According to DFT (r2SCAN), Ba2IrAgZn6 (No. 225) has a reflectance trough wavelength of 570 nm and a reflectance at the dip of 41 %.

At the DFT (r2SCAN) level, SrCuP2 (No. 63) shows a reflectance trough wavelength of 440 nm and a reflectance at the dip of 32 %.

According to DFT (r2SCAN), MgTiRh2 (No. 123) has a reflectance trough wavelength of 460 nm and a reflectance at the dip of 45 %.

At the r2SCAN+U level, cubic perovskite SrFeO3 shows a reflectance trough wavelength of 720 nm and a reflectance at the dip of 17 %.

At the DFT (r2SCAN) level, Mg2PdPt5 (No. 55) shows a reflectance trough wavelength of 620 nm and a reflectance at the dip of 63 %.

According to DFT (r2SCAN), NiIrCuSn (F-43m) has a reflectance trough wavelength of 590 nm and a reflectance at the dip of 46 %.

According to r2SCAN+rVV10, Ba2RhCuSb2 (No. 187) has a reflectance trough wavelength of 560 nm and a reflectance at the dip of 36 %.

At the DFT (r2SCAN) level, Y2ZrIr3 (No. 164) shows a reflectance trough wavelength of 400 nm and a reflectance at the dip of 36 %.

According to DFT (r2SCAN), PtInSn (F-43m) has a reflectance trough wavelength of 600 nm and a reflectance at the dip of 45 %.

At the DFT (r2SCAN) level, Sr3Al2Ge4 (No. 12) shows a reflectance trough wavelength of 650 nm and a reflectance at the dip of 38 %.

At the DFT (r2SCAN) level, HfNiRuAl (No. 216) shows a reflectance trough wavelength of 550 nm and a reflectance at the dip of 41 %.

According to DFT (r2SCAN), Sr2RhZn2 (No. 12) has a reflectance trough wavelength of 700 nm and a reflectance at the dip of 52 %.

At the DFT (r2SCAN) level, Mg2HfPt9 (No. 123) shows a reflectance trough wavelength of 680 nm and a reflectance at the dip of 52 %.

At the DFT (r2SCAN) level, BaSr4Mg (No. 123) shows a reflectance trough wavelength of 480 nm and a reflectance at the dip of 45 %.